brownmillerite-type Sr2Co2O5 (space group Ima2, no. 46) was studied in B3LYP, where its unit cell volume (36 atoms) equals 499.0 Å³.

orthorhombic LaPS (space group Pnma, no. 62) was studied in r2SCAN, where its unit cell volume (Z = 8) equals 560.6 Å³ and its volume per atom equals 23.36 Å³.

InCr6Te8 (space group P-3m1) was studied in r2SCAN, where its unit cell volume (15 atoms) equals 383.4 Å³ and its volume per atom equals 25.56 Å³.

Within r2SCAN, tetragonal Sc3PtAg2 (space group P4/mmm, no. 123) is found to have a unit cell volume of 114.8 Å³ and a number of formula units Z of 1.

tetragonal SrCdO2 (space group P4/mmm, no. 123) was studied in r2SCAN, where its unit cell volume (Z = 1) equals 62.80 Å³.

Within MEAM (force field), cubic lithium (space group Fm-3m, no. 225) is found to have a unit cell volume (4 atoms) of 85.02 Å³.

Within LDA, AgCl (space group F-43m) is found to have a unit cell volume (8 atoms) of 193.0 Å³ and a volume per atom of 24.13 Å³.

Within r2SCAN+U+rVV10, orthorhombic MnMoTeO6 (space group P21212, no. 18) is found to have a unit cell volume (18 atoms) of 239.8 Å³.

orthorhombic Ba4ZnGa3 (space group Pmm2, no. 25) was studied in r2SCAN, where its unit cell volume equals 276.6 Å³ and its number of formula units Z equals 1.

Within BEEF-vdW, triclinic C8H6N2O2S4 (space group P-1, no. 2) is found to have a unit cell volume of 307.1 Å³, a number of atoms in the cell of 22 and a volume per atom of 13.96 Å³.

hexagonal ThCo2 (space group P6/mmm, no. 191) was studied in r2SCAN, where its unit cell volume equals 52.74 Å³, its number of atoms in the cell equals 3 and its volume per atom equals 17.58 Å³.

Within r2SCAN+rVV10, elpasolite Cs2NaTbCl6 is found to have a unit cell volume (40 atoms) of 1210 Å³.